DFT results

Calculations on ReMoTiS6 (Cm) (at 1.5 GPa) with PBEsol+DMFT yield a linear specific heat coefficient γ of 4.599 mJ/(mol K²).
Calculations on VZr3C4 (Cmmm) (in the unit cell of Zr3TaC4) with PBEsol+DMFT yield a linear specific heat coefficient γ of 8.464 mJ/(mol K²).
With PBEsol+DMFT, we obtain for Pt3PdCo4 (I4/mmm) a linear specific heat coefficient γ of 226.40 mJ/(mol K²).
Calculations on Y2RuIn3 (P63/mmc) with PBEsol+DMFT yield a linear specific heat coefficient γ of 8.610 mJ/(mol K²).
Calculations on TiVSiC3 (P3m1) with PBEsol+DMFT yield a linear specific heat coefficient γ of 7.962 mJ/(mol K²).
Calculations on hcp Ni (P63/mmc) (+1.5% shear strain between [0001] and [1-100]) with PBEsol+DMFT yield a linear specific heat coefficient γ of 28.16 mJ/(mol K²). Experiment gives unstrained Ni (fcc, Fm-3m) a Sommerfeld coefficient of 7.28 mJ/(mol K²) (specific heat).
Calculations on CoNi3Cu2 (P3m1) (+2.4% uniaxial strain along [11-20]) with PBEsol+DMFT yield a linear specific heat coefficient γ of 58.788 mJ/(mol K²).
Calculations on MnLaNP (P4/nmm) ((001) in-plane biaxial strain of -1.5%) with PBEsol+DMFT yield a linear specific heat coefficient γ of 27.888 mJ/(mol K²).